Simulation summary

Crystal & Symmetry & Method & Result \\
\hline
monoclinic InSn(BF$_{4}$)F$_{2}$ & C2, No. 5 & r2SCAN+rVV10 & mean Bader basin volume V$_{Bader}$ of In 36.6 Å^3; mean Bader basin volume V$_{Bader}$ of Sn 25.4 Å^3; mean Bader basin volume V$_{Bader}$ of B 1.0 Å^3; mean Bader basin volume V$_{Bader}$ of F 15.6 Å^3 \\
cubic SrLa$_{3}$Sb$_{3}$ & P2$_{1}$3, No. 198 & r2SCAN+rVV10 & mean Bader basin volume V$_{Bader}$ of Sr 20.4 Å^3; mean Bader basin volume V$_{Bader}$ of La 26.2 Å^3; mean Bader basin volume V$_{Bader}$ of Sb 44.4 Å^3 \\
cubic MgCu$_{4}$Zn & F$\bar{4}$3m, No. 216 & r2SCAN meta-GGA & mean Bader basin volume V$_{Bader}$ of Mg 5.8 Å^3; mean Bader basin volume V$_{Bader}$ of Cu 14.6 Å^3; mean Bader basin volume V$_{Bader}$ of Zn 15.8 Å^3 \\
hexagonal Y$_{2}$Au$_{2}$GeSi & P$\bar{6}$m2, No. 187 & r2SCAN meta-GGA & mean Bader basin volume V$_{Bader}$ of Y 15.5 Å^3; mean Bader basin volume V$_{Bader}$ of Au 26.5 Å^3; mean Bader basin volume V$_{Bader}$ of Ge 21.5 Å^3; mean Bader basin volume V$_{Bader}$ of Si 20.4 Å^3 \\
tetragonal MgZr$_{2}$Ga$_{9}$ & P4/mmm, No. 123 & r2SCAN meta-GGA & mean Bader basin volume V$_{Bader}$ of Mg 5.9 Å^3; mean Bader basin volume V$_{Bader}$ of Zr 15.1 Å^3; mean Bader basin volume V$_{Bader}$ of Ga 19.0 Å^3 \\
tetragonal Ni$_{2}$CuZn$_{4}$ & I4/mmm, No. 139 & r2SCAN meta-GGA & mean Bader basin volume V$_{Bader}$ of Ni 13.0 Å^3; mean Bader basin volume V$_{Bader}$ of Cu 12.8 Å^3; mean Bader basin volume V$_{Bader}$ of Zn 13.3 Å^3 \\
tetragonal Rh$_{2}$FeSn & I4/mmm, No. 139 & r2SCAN meta-GGA & mean Bader basin volume V$_{Bader}$ of Rh 16.9 Å^3; mean Bader basin volume V$_{Bader}$ of Fe 10.9 Å^3; mean Bader basin volume V$_{Bader}$ of Sn 15.1 Å^3 \\
orthorhombic Ta$_{2}$NbIr & Ama2, No. 40 & r2SCAN meta-GGA & mean Bader basin volume V$_{Bader}$ of Ta 15.1 Å^3; mean Bader basin volume V$_{Bader}$ of Nb 14.4 Å^3; mean Bader basin volume V$_{Bader}$ of Ir 23.4 Å^3 \\
Sc6MgBi2 & P-62m & r2SCAN meta-GGA & mean Bader basin volume V$_{Bader}$ of Sc 17.4 Å^3; mean Bader basin volume V$_{Bader}$ of Mg 33.4 Å^3; mean Bader basin volume V$_{Bader}$ of Bi 41.5 Å^3 \\
CoPd6Zn & P4/mmm & r2SCAN meta-GGA & mean Bader basin volume V$_{Bader}$ of Co 11.0 Å^3; mean Bader basin volume V$_{Bader}$ of Pd 15.4 Å^3; mean Bader basin volume V$_{Bader}$ of Zn 11.2 Å^3 \\
SrMnPtO6 & P312 & r2SCAN meta-GGA & mean Bader basin volume V$_{Bader}$ of Sr 17.6 Å^3; mean Bader basin volume V$_{Bader}$ of Mn 6.5 Å^3; mean Bader basin volume V$_{Bader}$ of Pt 11.6 Å^3; mean Bader basin volume V$_{Bader}$ of O 14.0 Å^3 \\
monoclinic BaOs(PO$_{4}$)$_{2}$ & C2/m, No. 12 & r2SCAN meta-GGA & mean Bader basin volume V$_{Bader}$ of Ba 25.0 Å^3; mean Bader basin volume V$_{Bader}$ of Os 11.7 Å^3; mean Bader basin volume V$_{Bader}$ of P 2.9 Å^3; mean Bader basin volume V$_{Bader}$ of O 15.1 Å^3 \\